[r2SCAN] RuCo2Rh3Al6 (Pmm2): unit cell volume (Z = 1) = 151.2 Å³
[r2SCAN] ZrSiSe4 (#141): unit cell volume (24 atoms) = 599.8 Å³
[r2SCAN] strontium cerium silicide SrCeSi4 (#119): unit cell volume (Z = 2) = 261.6 Å³
[r²SCAN+rVV10] Heusler NbRu2Al: unit cell volume (16 atoms) = 232.1 Å³, volume per atom = 14.50 Å³
[r2SCAN] IrCuAl2 intermetallic (#123): unit cell volume = 52.71 Å³, number of formula units Z = 1
[MS-PBEl] scandium zirconium phosphide ScZrP (#129): unit cell volume (Z = 2) = 115.3 Å³
[r²SCAN+U] barium nickel rhenium oxide Ba4NiRe2O12 (#160): unit cell volume (hexagonal axes) = 811.1 Å³, number of formula units Z = 3
[PBEsol] Au2Al intermetallic (#69): unit cell volume = 193.5 Å³, number of formula units Z = 4